DFT results

DFT (r2SCAN) predicts that Sc2TiNiIr2Al3 [Amm2] has a volume of the conventional unit cell (18 atoms) of 284.6 Å³.
HISS predicts that Nb2PtCu [C2/m] has a volume of the unit cell (Z = 2) of 123.3 Å³.
r2SCAN+U gives Zn3(BO3)2 [C2] a unit cell volume of 228.6 Å³, a number of atoms in the cell of 22 and a volume per atom of 10.39 Å³.
PET-OMat-S (machine-learned potential) predicts that In4LiI5 [R-3m] has a cell volume V (hexagonal axes) of 1201 Å³ and a number of atoms in the cell of 30.
DFT (r2SCAN) gives orthorhombic Ca2Ge a cell volume V (12 atoms) of 332.5 Å³ and a volume per atom of 27.71 Å³.
rev-vdW-DF2 predicts that MoTiTe4 [P-3m1] has a volume of the unit cell (Z = 1) of 155.8 Å³.
DFT (PBEsol) gives MgHgZn2Te4 [Amm2] a volume of the conventional unit cell of 493.6 Å³, a number of atoms in the cell of 16 and a volume per atom of 30.85 Å³.
PET-OMAD-S (machine-learned potential) gives Sr4Cl7F [P-43m] a unit cell volume (12 atoms) of 313.7 Å³ and a volume per atom of 26.15 Å³.
PBE+D3(BJ) predicts that rock-salt ScN has a unit cell volume (8 atoms) of 89.39 Å³.
DFT (r2SCAN) predicts that Ga2Al2P3As [P3m1] has a volume of the conventional unit cell (8 atoms) of 168.0 Å³.
r2SCAN+U predicts that Ag3Mn2Sb3O12 [R3] has a unit cell volume (hexagonal axes) of 769.2 Å³ and a number of formula units Z of 3.
r2SCAN+U predicts that ZrV2O5 [P21/c] has a cell volume (Z = 8) of 690.6 Å³.
DFT (r2SCAN) predicts that Cr4ZnGaC2 [P63/mmc] has a volume of the conventional unit cell (Z = 2) of 191.5 Å³.
SevenNet-0 (machine-learned potential) gives Ga4As3Bi [P-43m] a unit cell volume of 207.7 Å³, a number of atoms in the cell of 8 and a volume per atom of 25.96 Å³.
PBE+U predicts that EuAu4Pb6 [I-42m] has a unit cell volume of 655.4 Å³ and a number of formula units Z of 2.
DFT (r2SCAN) predicts that Y2Zr4O11 [Cm] has a conventional cell volume of 415.1 Å³ and a number of formula units Z of 2.
HISS predicts that Ta6W5Nb [Immm] has a cell volume V (24 atoms) of 405.4 Å³.
DFT (r2SCAN) predicts that Sm4N2S3 [C2/m] has a volume of the conventional unit cell of 411.3 Å³ and a number of atoms in the cell of 18.
DFT (PBE) gives InAg3O2 [Cmme] a unit cell volume (Z = 4) of 464.2 Å³.
r2SCAN+D3 gives Ca10Ge16B6O51 [Pba2] a unit cell volume of 1864 Å³, a number of atoms in the cell of 166 and a volume per atom of 11.23 Å³.
Tersoff (force field) predicts that ST12 Si has a cell volume of 229.6 Å³ and a number of atoms in the cell of 12.
TPSS gives MnPdPtCo [P4mm] a cell volume (Z = 1) of 54.35 Å³.
DFT (PBEsol) predicts that ZnGaAsS [R3m] has a cell volume (hexagonal axes, Z = 3) of 252.3 Å³.
rev-vdW-DF2 gives PbMgSe2 [Pmmn] a volume of the conventional unit cell (8 atoms) of 232.6 Å³.